Simulation summary

r²SCAN run on CaAu2In3 [Pmc21] finished: 11 component of the elastic stiffness tensor in Voigt notation = 87.5 GPa, 12 component of the elastic stiffness tensor in Voigt notation = 62.5 GPa, 13 component of the elastic stiffness tensor in Voigt notation = 50.6 GPa, 22 component of the elastic stiffness tensor in Voigt notation = 105 GPa, 23 component of the elastic stiffness tensor in Voigt notation = 55.8 GPa, 33 component of the elastic stiffness tensor in Voigt notation = 87.9 GPa
r²SCAN run on MoO3 [No. 182] finished: net spin moment = 0.00 μB per atom
r2SCAN+U+rVV10 run on Fe2I7Rb2 [No. 8] finished: formation energy = -0.79 eV/atom
PBE0 run on In2O3 [No. 12] finished: calculated direct gap E_g,dir = 2.894 eV [experiment: In2O3 (cubic, Ia-3): band gap 2.8 eV (direct)]
HSE06 run on AsBa4I2N [No. 10] finished: calculated minimum direct energy gap = 1.61 eV, calculated band gap in the presence of spin-orbit coupling = 1.58 eV, calculated smallest same-k valence-to-conduction gap with SOC = 1.58 eV
r2SCAN+rVV10 run on S2SeTeZr2 [No. 156] finished: wavenumber of the lowest-lying optical phonon at the Brillouin zone centre (negative if imaginary) = 26.19 cm-1
r2SCAN+rVV10 run on Ac2Cs2PaSe6 [No. 12] finished: absolute value of the spin moment μ_S at the Pa site (SOC included) = 0.89 μB, total m_s (with SOC) = 0.93 μB per formula unit
PBEsol run on AsBa3H3P2Zn3 [No. 146] finished: wavenumber of the lowest-lying optical phonon at the Brillouin zone centre (negative if imaginary) = 77.13 cm-1, direction-averaged optical dielectric constant = 10.71, long-wavelength index of refraction (isotropic average) = 3.273
r²SCAN run on GaZnZr [No. 62] finished: average volume per atom = 17.0 Å³/atom
PET-OMat-S+D3(BJ) (machine-learned potential) run on Br6Li2Pd [No. 148] finished: bulk elastic modulus = 20 GPa
PBEsol run on Li3ScAs2 [P-3m1] finished: calculated density = 3.840 g cm⁻³, mean nearest-neighbor separation = 2.538 Å, a = 4.103 Å, lattice parameter c = 6.395 Å, mean bond length between the Sc site and its 6 nearest neighbours = 2.816 Å
r²SCAN run on S3Sn2Sr [No. 164] finished: average volume per atom = 25.9 Å³/atom
r²SCAN run on Co2InTa [No. 225] finished: magnetic moment at the Co site = 1.20 μB, magnetic moment at the Ta site = -0.13 μB
r2SCAN+rVV10 run on TiN (001)/zinc blende-structured BN (110) stack (remark: this method failed its lab check) finished: ideal work of separation = 0.76 J/m^2, W_adh (upper limit 2 × metal surface energy) = 0.76 J/m^2, contact angle θ = 125 degrees
r²SCAN run on Ti6NbSb [Amm2] finished: Ti 3d partial density of states at the Fermi level per eV per Ti atom = 0.79, Nb 4d partial density of states at the Fermi level per eV per Nb atom = 0.65, Sb 5s partial density of states at the Fermi level per eV per Sb atom = 0.023, Sb 5p partial density of states at the Fermi level per eV per Sb atom = 0.086
r²SCAN run on Ru2VIn [P4/mmm] finished: V quadrupolar coupling magnitude = 1.65 MHz, highest zero-field quadrupole resonance frequency of the V nuclei = 0.354 MHz, principal EFG component V_zz at the In site = -2.86 ×10²¹ V/m², indium electric field gradient (EFG) asymmetry parameter = 0.00, In quadrupolar coupling magnitude = 53.3 MHz, highest zero-field quadrupole resonance frequency of the In nuclei = 8.89 MHz
r²SCAN run on In3GaO6 [Pna21], (120) surface finished: γ_surf = 1.34 J/m^2
r²SCAN run on HfO2 [Pca21], Sc on Hf's site next to Ti on Hf's site (remark: the host may rearrange around Sc_Hf–Ti_Hf(+1); the host may rearrange around Sc_Hf(+1)) finished: binding energy E_b for (Sc_Hf-Ti_Hf)^{•} formed from Sc_Hf^{•} + Ti_Hf^{×} (positive = bound) = 0.14 eV
r2SCAN+rVV10 run on In2GeSe4 [C2/m] finished: calculated minimum direct energy gap = 0.64 eV
r²SCAN run on Mg2Ag5Ga [Pbam] finished: spectral extent of optical hyperbolicity = 0.00 eV, average interband dielectric loss factor ε″ over the 800–2500 nm band = 29
HSE06+SOC run on CuGaO4Pt [No. 74], hole-type charge carriers finished: thermoelectric power at 600 K and a carrier density of 1e+18 cm⁻³ = 816 uV/K, thermoelectric power at 600 K and a carrier density of 1e+19 cm⁻³ = 618 uV/K, thermoelectric power at 600 K and a carrier density of 1e+20 cm⁻³ = 421 uV/K, thermoelectric power at 600 K and a carrier density of 1e+21 cm⁻³ = 231 uV/K
r2SCAN with HSE06's shift run on HfO2-La2O3-Al2O3 glass (molar ratio 90.7:6.6:2.7) (remark: a learned potential made the glass) finished: calculated band gap energy by the Tauc method = 5.481 eV, refractive index at 633 nm = 2.065
r²SCAN run on Sc2MnFeGe2C [Cm] (remark: metallic, and in good metals electrons carry most of the heat) finished: bulk/shear modulus ratio = 1.66, longitudinal sound velocity = 5.94 km/s, transverse elastic wave velocity v_t = 3.43 km/s, Debye sound velocity v_D = 3.81 km/s, Debye temperature T_D = 461 K, minimum lattice thermal conductivity = 1.2 W/(m·K)
r²SCAN run on CaCu2H6Sr [No. 15] finished: principal EFG component V_zz at the Sr site = 4.35 ×10²¹ V/m², strontium electric field gradient (EFG) asymmetry parameter = 0.32, Sr quadrupolar coupling magnitude = 32.1 MHz, highest zero-field quadrupole resonance frequency of the Sr nuclei = 5.30 MHz, principal EFG component V_zz at the Ca site = 2.04 ×10²¹ V/m², calcium electric field gradient (EFG) asymmetry parameter = 0.89